First-principles data

Crystal; Space group; Method; Remark; Result
potassium sulfhydrate (KSH); P21/m, #11; r²SCAN; -; highest polar longitudinal frequency 2647 cm-1
Ga2CuGeO6; P1, #1; HSE; -; sizes of the largest moments within atomic spheres (Cu) 0.77 μB
Ti5Si2P2; Cmce, #64; r²SCAN; -; "mean Bader basin volume (Ti) 10.4 Å³; mean Bader basin volume (Si) 19.6 Å³; mean Bader basin volume (P) 21.8 Å³"
SnAgScCa; F-43m, #216; r²SCAN; metallic, and in good metals electrons carry most of the heat; "bulk over shear modulus 2.05; longitudinal sound speed 4.29 km/s; transverse sound speed 2.34 km/s; mean sound speed 2.61 km/s; Debye temperature 271 K; minimum lattice thermal conductivity 0.61 W/(m K)"
Bi2CeCs2S6; C2/m, #12; r2SCAN+rVV10; -; volume 32.2 Å³ per atom
IrNiPu; Imma, #74; r²SCAN; -; "colour CIELAB (L*) 81; colour CIELAB (a*) 2; colour CIELAB (b*) 5; colour CIELAB (C*) 6"
Sc3MnRu2; P4/mmm; r²SCAN; -; volume 17.4 Å³ per atom
C2H12F5N6Sb; C2/m, #12; r2SCAN+rVV10 shifted to the HSE06 gap; -; "refractive index at 589 nm (at 56° from c) 1.51; refractive index at 589 nm (at 21° from a) 1.57; refractive index at 589 nm (along b) 1.61"